Task: estimate the r2SCAN+rVV10 result for NaYSe2 (R-3m).
Answer: gap slope with pressure -50.0 meV/GPa, calculated gap slope with log volume 2.16 eV, calculated least direct gap slope with log volume 1.15 eV and hydrostatic bulk modulus 43.1 GPa

Task: estimate the r²SCAN result for MgAgAs-type ErNiSb (remark: 4f levels left out).
Answer: gap slope with pressure 5.3 meV/GPa, calculated gap slope with log volume -0.54 eV, calculated least direct gap slope with log volume -1.74 eV and hydrostatic bulk modulus 103 GPa

Task: estimate the r2SCAN+rVV10 result for AsBaLi (P-6m2).
Answer: gap slope with pressure -9.7 meV/GPa, calculated gap slope with log volume 0.37 eV, calculated least direct gap slope with log volume 0.37 eV and hydrostatic bulk modulus 38.2 GPa

Q: What does r²SCAN give for DySCl (P21/c) (remark: 4f levels left out)?
A: The gap slope with pressure is -59.3 meV/GPa, the calculated gap slope with log volume is 3.45 eV and the hydrostatic bulk modulus is 58.2 GPa.

Task: estimate the r²SCAN result for Ca2OP2Sr2 (I4/mmm).
Answer: gap slope with pressure -30.4 meV/GPa, calculated gap slope with log volume 1.86 eV, calculated least direct gap slope with log volume 1.86 eV and hydrostatic bulk modulus 61.2 GPa

Task: estimate the r²SCAN result for GeLa3NiS7 (P1).
Answer: gap slope with pressure -13.6 meV/GPa, calculated gap slope with log volume 0.87 eV, calculated least direct gap slope with log volume 0.67 eV, log moment slope with log volume 0.37 and hydrostatic bulk modulus 64.0 GPa

Task: estimate the r²SCAN result for BrCu6IrO8 (Fm-3m).
Answer: gap slope with pressure 1.1 meV/GPa, calculated gap slope with log volume -0.19 eV, calculated least direct gap slope with log volume -0.21 eV, log moment slope with log volume 0.20 and hydrostatic bulk modulus 175 GPa

Q: What does r²SCAN give for Al3BC (P63/mmc)?
A: The gap slope with pressure is 2.5 meV/GPa, the calculated gap slope with log volume is -0.38 eV and the hydrostatic bulk modulus is 153 GPa.

Q: What does r2SCAN+rVV10 give for C6H4N2O7 (P2_1)?
A: The gap slope with pressure is -56.4 meV/GPa, the calculated gap slope with log volume is 1.13 eV, the calculated least direct gap slope with log volume is 1.16 eV and the hydrostatic bulk modulus is 20.0 GPa.

Q: What does r2SCAN+rVV10 give for As2Cl9KRb2 (P321)?
A: The gap slope with pressure is -169 meV/GPa, the calculated gap slope with log volume is 3.06 eV, the calculated least direct gap slope with log volume is 3.06 eV and the hydrostatic bulk modulus is 18.2 GPa.

Task: estimate the r²SCAN result for BaCdO2 (Pnma).
Answer: gap slope with pressure 14.4 meV/GPa, calculated gap slope with log volume -1.34 eV, calculated least direct gap slope with log volume -1.70 eV and hydrostatic bulk modulus 93.3 GPa

Q: What does r²SCAN give for HfNbO4 (I4_1md)?
A: The gap slope with pressure is -10.6 meV/GPa, the calculated gap slope with log volume is 2.45 eV, the calculated least direct gap slope with log volume is 2.37 eV, the log moment slope with log volume is 0.36 and the hydrostatic bulk modulus is 231 GPa.